{"formula": "VMo3", "sg": "P4/mmm", "xc": "r²SCAN", "volume of the unit cell [Å³]": 59.92, "number of atoms in the cell": 4, "volume per atom [Å³]": 14.98}
{"formula": "rutile WO2", "sg": "P42/mnm", "xc": "PBE", "unit cell volume (6 atoms) [Å³]": 66.76}
{"formula": "cubic hafnium(IV) oxide", "sg": "Fm-3m", "xc": "r²SCAN", "unit cell volume (Z = 4) [Å³]": 127.9}
{"formula": "LaTi2PdRh", "sg": "Fmm2", "xc": "PET-MAD-S 1.6 (machine-learned potential)", "volume of the unit cell [Å³]": 408.6, "number of formula units Z": 4}
{"formula": "Ni3In", "sg": "Pm-3m", "xc": "HSE06", "cell volume V (4 atoms) [Å³]": 51.69, "volume per atom [Å³]": 12.92}
{"formula": "TaPt2Al5", "sg": "Fmmm", "xc": "PBEsol", "conventional cell volume (Z = 4) [Å³]": 486.1}
{"formula": "Bi2SnTe5", "sg": "P-3m1", "xc": "r2SCAN+rVV10", "volume of the unit cell [Å³]": 815.8, "number of formula units Z": 3}
{"formula": "B19 MoIr", "sg": "Pmma", "xc": "SevenNet-0 (machine-learned potential)", "cell volume (Z = 2) [Å³]": 60.15}
{"formula": "In2Ga5AlN8", "sg": "P3m1", "xc": "PBEsol", "conventional cell volume [Å³]": 195.8, "number of formula units Z": 1}
{"formula": "Sr2ZnO2I2", "sg": "C2/m", "xc": "PBEsol", "cell volume [Å³]": 336.4, "number of atoms in the cell": 14}
{"formula": "Hf2ZrTiO8", "sg": "Pm", "xc": "PBEsol", "conventional cell volume [Å³]": 132.4, "number of formula units Z": 1}
{"formula": "Cs4KPu3O12", "sg": "Immm", "xc": "r²SCAN", "volume of the conventional unit cell [Å³]": 712.4, "number of atoms in the cell": 40}
{"formula": "Sr2Ca2Bi2Se", "sg": "I4/mmm", "xc": "PET-OMAD-S (machine-learned potential)", "unit cell volume [Å³]": 488.9, "number of atoms in the cell": 14}
{"formula": "TaNbCoSi2", "sg": "Imm2", "xc": "LDA", "volume of the conventional unit cell [Å³]": 136.3, "number of formula units Z": 2}
{"formula": "MgHf12In3", "sg": "P4/mmm", "xc": "r²SCAN", "cell volume (Z = 1) [Å³]": 344.3}
{"formula": "BeCuO2", "sg": "I-42d", "xc": "MACE-MPA-0 (machine-learned potential)", "cell volume [Å³]": 143.8, "number of atoms in the cell": 16, "volume per atom [Å³]": 8.986}